Computed values

r2SCAN run on NiTaHf2 (P4/mmm) finished: energy above hull (E_hull) = 94 meV/atom, cohesive energy per atom = 6.49 eV/atom, density of states at the Fermi level = 0.67 per eV per atom, unenhanced Sommerfeld coefficient γ = 6.32 mJ/(mol K²), D_calc = 13.83 g/cm3, E_form (SOC) = -0.167 eV/atom
r2SCAN run on ordered Ta0.5Nb0.5O2 (P2/c) finished: energy above hull (E_hull) = 71 meV/atom, cohesive energy per atom = 7.10 eV/atom, density of states at the Fermi level = 0.12 per eV per atom, unenhanced Sommerfeld coefficient γ = 0.84 mJ/(mol K²), D_calc = 7.95 g/cm3, E_form (SOC) = -2.807 eV/atom
r2SCAN run on Ga2IrSr (R-3m) finished: energy above hull (E_hull) = 31 meV/atom, cohesive energy per atom = 4.27 eV/atom, density of states at the Fermi level = 0.37 per eV per atom, unenhanced Sommerfeld coefficient γ = 3.44 mJ/(mol K²), D_calc = 7.97 g/cm3, E_form (SOC) = -0.611 eV/atom
r2SCAN run on Zn4MoTa (F-43m) finished: energy above hull (E_hull) = 0.0 meV/atom, cohesive energy per atom = 3.38 eV/atom, density of states at the Fermi level = 0.40 per eV per atom, unenhanced Sommerfeld coefficient γ = 5.70 mJ/(mol K²), D_calc = 10.59 g/cm3, E_form (SOC) = -0.135 eV/atom
r2SCAN+rVV10 run on RaUAs2 (R-3m) finished: energy above hull (E_hull) = 0.0 meV/atom, cohesive energy per atom = 4.60 eV/atom, density of states at the Fermi level = 0.60 per eV per atom, unenhanced Sommerfeld coefficient γ = 5.64 mJ/(mol K²), D_calc = 8.09 g/cm3, E_form (SOC) = -1.162 eV/atom
r2SCAN run on Cu8Zn2Si (C2/m) finished: energy above hull (E_hull) = 14 meV/atom, cohesive energy per atom = 3.59 eV/atom, density of states at the Fermi level = 0.26 per eV per atom, unenhanced Sommerfeld coefficient γ = 6.8 mJ/(mol K²), D_calc = 8.50 g/cm3
r2SCAN run on Al2Ag5 (P-1) finished: energy above hull (E_hull) = 26 meV/atom, cohesive energy per atom = 3.11 eV/atom, density of states at the Fermi level = 0.25 per eV per atom, unenhanced Sommerfeld coefficient γ = 4.13 mJ/(mol K²), D_calc = 8.48 g/cm3
r2SCAN run on GaNi2Mg (P4/mmm) finished: energy above hull (E_hull) = 61 meV/atom, cohesive energy per atom = 3.75 eV/atom, density of states at the Fermi level = 0.53 per eV per atom, unenhanced Sommerfeld coefficient γ = 5.00 mJ/(mol K²), D_calc = 6.84 g/cm3
r2SCAN run on RhMgAc2O6 (P21/c) finished: energy above hull (E_hull) = 0.0 meV/atom, cohesive energy per atom = 5.92 eV/atom, density of states at the Fermi level = 0.17 per eV per atom, unenhanced Sommerfeld coefficient γ = 4.0 mJ/(mol K²), D_calc = 8.82 g/cm3, E_form (SOC) = -2.791 eV/atom
r2SCAN run on NiScSi3 (Cmmm) finished: energy above hull (E_hull) = 0.0 meV/atom, cohesive energy per atom = 5.18 eV/atom, density of states at the Fermi level = 0.24 per eV per atom, unenhanced Sommerfeld coefficient γ = 2.85 mJ/(mol K²), D_calc = 4.14 g/cm3 [experiment: NiScSi3 (Amm2): density 4.09 g/cm³ (measured density)]
r2SCAN run on Au3In2Sb (Immm) finished: energy above hull (E_hull) = 54 meV/atom, cohesive energy per atom = 3.09 eV/atom, density of states at the Fermi level = 0.38 per eV per atom, unenhanced Sommerfeld coefficient γ = 5.34 mJ/(mol K²), D_calc = 11.34 g/cm3, E_form (SOC) = -0.146 eV/atom
r2SCAN run on TcCeSi (Pnma) finished: energy above hull (E_hull) = 0.0 meV/atom, cohesive energy per atom = 5.61 eV/atom, density of states at the Fermi level = 1.21 per eV per atom, unenhanced Sommerfeld coefficient γ = 8.58 mJ/(mol K²), D_calc = 8.03 g/cm3